## Pd12Sn3W in P4/mmm, no. 123
r²SCAN results
volume of the unit cell: 251.8 Å³
number of atoms in the cell: 16

## Ag2Br2Cl2Hg in C2, no. 5
r²SCAN results
volume of the unit cell: 417.6 Å³
number of atoms in the cell: 14

## LaO4P in P21/c, no. 14
rev-vdW-DF2 results
volume of the unit cell: 307.9 Å³
number of atoms in the cell: 24

## AgIIn2Te3 in Cm, no. 8
MACE-MPA-0 (machine-learned potential) results
volume of the unit cell (14 atoms): 538.5 Å³